Ba2 Ni1 Pt1 (R3m) by r²SCAN+rVV10 -> sizes of spin moments (with spin-orbit coupling, Ni) 0.37 μB, net spin moment (with spin-orbit coupling) 0.16 μB per formula unit
YSe (100) on a GaP (100) substrate by r²SCAN+rVV10 -> shortest distance across 2.68 Å, interface dipole -1.42 eV
Ca3 Ir1 O6 (R-3) by r²SCAN and HSE06 -> electronic permittivity 4.31, ionic permittivity 7.69, refractive index 2.08, birefringence 0.076, reflectance below the gap 0.122, electronic polarisability 17.3 Å³ per formula unit
Al1 Cd4 Ga1 Pd2 (P-6m2) by DFT (PBEsol) -> volume 18.1 Å³/atom